DFT results

Compound, Symmetry, Functional, Color coordinate L*, CIE a*, b*, Chroma in the CIE L*a*b* colour space
PrH2, Fm-3m, DFT (r2SCAN), 58, -4, -7, 7